{"compound": "rubidium barium chromium bromide (RbBa2CrBr8)", "space_group": "P2/m, #10", "method": "r2SCAN+U+rVV10", "AFM–PM transition temperature T_N [K]": 4.5, "mean-field ordering temperature [K]": 8.9, "Curie-Weiss temperature θ_CW [K]": -8.9, "width of the magnon spectrum [meV]": 1.5, "fastest spin-wave speed [km/s]": 1.4, "lowest magnon propagation speed [km/s]": 0.32}
{"compound": "zirconium nickel antimonide (ZrNi4Sb)", "space_group": "F-43m, #216", "method": "DFT (r2SCAN)", "zirconium site moment [μ_B]": -0.09, "nickel site moment [μ_B]": 0.35, "antimony site moment [μ_B]": 0.04}
{"compound": "Sn2ZnCdCu4S8(110) surface", "space_group": "P-42m, #111", "system": "terminated by CdZnSn2S4 over Cu4S4", "method": "DFT (r2SCAN)", "work function [eV]": 5.30}
{"compound": "strontianite (SrCO3)", "space_group": "Pnma, #62", "system": "hole-type charge carriers", "method": "r2SCAN + spin-orbit coupling", "Seebeck coefficient α for a doping density of 1e+18/cm³ at 600 K [uV/K]": 773, "Seebeck coefficient α for a doping density of 1e+19/cm³ at 600 K [uV/K]": 574, "Seebeck coefficient α for a doping density of 1e+20/cm³ at 600 K [uV/K]": 376, "Seebeck coefficient α for a doping density of 1e+21/cm³ at 600 K [uV/K]": 181}
{"compound": "Sn2CSi5", "space_group": "P-42m, #111", "method": "HISS", "mean atomic volume [A^3/atom]": 19.8}
{"compound": "ferroelectric orthorhombic HfO2", "system": "Si_Hf-V_O complex", "method": "hybrid DFT (HSE06)", "total magnetization for charge state q = +2 [μ_B]": 0, "total magnetization for charge state q = +1 [μ_B]": 1, "total magnetization for charge state q = 0 [μ_B]": 0, "total magnetization for charge state q = -1 [μ_B]": 1, "total magnetization for charge state q = -2 [μ_B]": 0, "total magnetization for charge state q = -3 [μ_B]": 1}
{"compound": "I4/mmm In(110) on Pm-3m Rb3AuO(110)", "method": "r2SCAN+rVV10", "shortest distance across the interface [Å]": 2.04, "dipole-induced potential shift at the interface [eV]": 2.96}
{"compound": "lithium calcium lutetium fluoride (LiCaLuF6)", "space_group": "P3, #143", "system": "+0.8% uniaxial strain along [1-100]", "method": "DFT (r2SCAN)", "calculated lowest direct band-gap energy E_dir [eV]": 8.682}
{"compound": "intermetallic La2Au3Ga5", "space_group": "Ibam, #72", "method": "DFT (r2SCAN)", "L* value": 77, "CIE 1976 a* coordinate": 1, "CIELAB b*": 2, "CIELAB chroma": 2}
{"compound": "barium samarium rhenium oxide (Ba2SmReO6)", "space_group": "Fm-3m, #225", "method": "DFT (r2SCAN)", "spectral position of the reflectivity minimum [nm]": 690, "R at the reflectance dip [%]": 2}
{"compound": "intermetallic BaSrRh2Sn2", "space_group": "P4mm, #99", "method": "DFT (r2SCAN)", "density of states at the Fermi level [per eV per atom]": 0.92}
{"compound": "Al7BN8", "space_group": "Cm", "system": "Na on B's site", "method": "hybrid DFT (HSE06)", "trap level E_t − E_v (+/0) [eV]": 0.70, "trap depth E_c − E_t (+/0) [eV]": 4.36, "trap level E_t − E_v (0/2-) [eV]": 1.50, "trap depth E_c − E_t (0/2-) [eV]": 3.56}
{"compound": "lithium magnesium mercury antimonide (Li2MgHgSb2)", "space_group": "P-4m2, #115", "method": "DFT (PBEsol)", "B_0 [GPa]": 41}
{"compound": "LaPdAg", "space_group": "Pnma", "method": "DFT (r2SCAN)", "ħω_p,a [eV]": 3.4, "plasma frequency along the b axis [eV]": 3.8, "Drude plasma energy ħω_p in the c direction [eV]": 3.0}
{"compound": "BeKP3O9", "space_group": "P212121, #19", "method": "DFT (r2SCAN)", "dE_g/dP [meV/GPa]": 71.4, "calculated band gap volume deformation potential [eV]": -2.58, "calculated direct-gap volume deformation potential a_V [eV]": -2.58, "bulk modulus B [GPa]": 36.2}
{"compound": "barium cobalt protactinium oxide (BaCoPaO5)", "space_group": "C2/c, #15", "method": "r2SCAN+U", "valence-band separation E_v1 − E_v2 within the VBM spin channel [eV]": 0.27}
{"compound": "InAl3N4", "space_group": "Pmn21", "system": "interstitial H", "method": "DFT (r2SCAN)", "remark": "may include the filling of a band", "binding energy of a single interstitial H atom [eV]": -2.40}
{"compound": "V3GeC", "space_group": "Cmcm, #63", "system": "Al at infinite dilution", "method": "DFT (r2SCAN)", "remark": "it replaces Ge", "solution energy at the solubility limit [eV]": 0.47, "solute-induced volume change [Å³ per solute atom]": 0.9}
{"compound": "copper nitride (CuN3)", "space_group": "I41/amd, #141", "system": "conduction-band electrons", "method": "HSE06 + spin-orbit coupling", "Seebeck coefficient α for a doping density of 1e+18/cm³ at 900 K [uV/K]": -664, "Seebeck coefficient α for a doping density of 1e+19/cm³ at 900 K [uV/K]": -467, "Seebeck coefficient α for a doping density of 1e+20/cm³ at 900 K [uV/K]": -286, "Seebeck coefficient α for a doping density of 1e+21/cm³ at 900 K [uV/K]": -146}
{"compound": "glassy O0.6Sc0.4", "system": "electrons trapped by the film itself, mean over sites", "method": "hybrid DFT (HSE06)", "remark": "this method failed its lab check; a learned potential made the glass", "trap level E_t − E_v (0/-) [eV]": 4.99, "trap depth E_c − E_t (0/-) [eV]": 0.50, "trap level E_t − E_v (-/2-) [eV]": 5.36, "trap depth E_c − E_t (-/2-) [eV]": 0.13, "trap level E_t − E_v (0/2-) [eV]": 5.17, "trap depth E_c − E_t (0/2-) [eV]": 0.31}
{"compound": "Co2FeGa(111) [Fm-3m]/HfS2(0001) [P-3m1] stack", "method": "r2SCAN+rVV10", "shortest distance across the interface [Å]": 2.12, "dipole-induced potential shift at the interface [eV]": -0.84}
{"compound": "AlB2N2P", "space_group": "P3m1", "method": "r2SCAN+D3(BJ)-ATM", "mean atomic volume [A^3/atom]": 10.4}
{"compound": "In2BF5", "space_group": "Cm, #8", "method": "r2SCAN+rVV10", "dE_g/dP [meV/GPa]": 198, "calculated band gap volume deformation potential [eV]": -5.56, "calculated direct-gap volume deformation potential a_V [eV]": -5.62, "bulk modulus B [GPa]": 28.1}
{"compound": "potassium cerium thorium selenide (K3Ce3ThSe8)", "space_group": "R-3m, #166", "method": "r2SCAN+rVV10", "effective mass of electrons [m₀]": 17.00}